{"compound": "orthorhombic CsAlF4", "space_group": "No. 62", "method": "DFT-r2SCAN", "formation energy relative to the convex hull [meV per atom]": 6, "cohesion energy [eV per atom]": 4.95, "density ρ [g cm⁻³]": 3.73}
{"compound": "monoclinic Cs2PuO2F4", "space_group": "No. 12", "method": "DFT-r2SCAN", "formation energy relative to the convex hull [meV per atom]": 0.0, "cohesion energy [eV per atom]": 4.64, "density ρ [g cm⁻³]": 5.64, "formation enthalpy with spin-orbit coupling [eV per atom]": -3.148}
{"compound": "Ag3PbF7", "space_group": "Cm", "method": "DFT-r2SCAN", "formation energy relative to the convex hull [meV per atom]": 29, "cohesion energy [eV per atom]": 3.22, "density ρ [g cm⁻³]": 6.75, "formation enthalpy with spin-orbit coupling [eV per atom]": -1.588}
{"compound": "KHfS3", "space_group": "C2/c", "method": "r²SCAN+rVV10", "formation energy relative to the convex hull [meV per atom]": 33, "cohesion energy [eV per atom]": 4.95, "density ρ [g cm⁻³]": 4.03, "formation enthalpy with spin-orbit coupling [eV per atom]": -1.578}
{"compound": "tetragonal Sr2Ag2TeSF2", "space_group": "No. 99", "method": "DFT-r2SCAN", "formation energy relative to the convex hull [meV per atom]": 44, "cohesion energy [eV per atom]": 4.24, "density ρ [g cm⁻³]": 5.88, "formation enthalpy with spin-orbit coupling [eV per atom]": -2.199}
{"compound": "tetragonal GaCrTaO6", "space_group": "No. 102", "method": "DFT-r2SCAN", "formation energy relative to the convex hull [meV per atom]": 62, "cohesion energy [eV per atom]": 5.94, "density ρ [g cm⁻³]": 7.10, "formation enthalpy with spin-orbit coupling [eV per atom]": -2.457}
{"compound": "monoclinic Ag2HgSnTe2Se2", "space_group": "No. 5", "method": "r²SCAN+rVV10", "formation energy relative to the convex hull [meV per atom]": 39, "cohesion energy [eV per atom]": 2.82, "density ρ [g cm⁻³]": 6.53, "formation enthalpy with spin-orbit coupling [eV per atom]": -0.198}
{"compound": "orthorhombic Ho2UN4", "space_group": "No. 55", "method": "DFT-r2SCAN", "remark": "4f levels left out", "formation energy relative to the convex hull [meV per atom]": 0.0, "density ρ [g cm⁻³]": 10.63}
{"compound": "monoclinic C15H10F3NO2", "space_group": "No. 4", "method": "r²SCAN+rVV10", "formation energy relative to the convex hull [meV per atom]": 326, "cohesion energy [eV per atom]": 5.21, "density ρ [g cm⁻³]": 1.66}
{"compound": "monoclinic La4IrGe", "space_group": "No. 15", "method": "DFT-r2SCAN", "formation energy relative to the convex hull [meV per atom]": 95, "cohesion energy [eV per atom]": 5.11, "density ρ [g cm⁻³]": 7.58, "formation enthalpy with spin-orbit coupling [eV per atom]": -0.651}
{"compound": "C13H11Cl2NO4", "space_group": "P-1", "method": "r²SCAN+rVV10", "formation energy relative to the convex hull [meV per atom]": 276, "cohesion energy [eV per atom]": 4.96, "density ρ [g cm⁻³]": 1.66}
{"compound": "monoclinic C6H8N2O2", "space_group": "No. 14", "method": "r²SCAN+rVV10", "formation energy relative to the convex hull [meV per atom]": 370, "cohesion energy [eV per atom]": 4.57, "density ρ [g cm⁻³]": 1.56}